DFT-r2SCAN predicts that Ni2ScSb (P6_3/mmc, no. 194) has an energy above the ground-state hull of 140 meV per atom, a cohesive energy of the solid of 4.57 eV per atom, a D(EF) of 0.74 per eV per atom, an unenhanced Sommerfeld coefficient γ of 6.96 mJ/(mol K²), a ρ_calc of 7.52 g cm⁻³ and a formation energy per atom including spin-orbit coupling of -0.597 eV per atom.

PBEsol+DMFT predicts that SrCuSe2 (Cmcm) (+1.2% biaxial strain in the (001) plane) has a coefficient of the T-linear term in the electronic heat capacity of 1.268 mJ/(mol K²).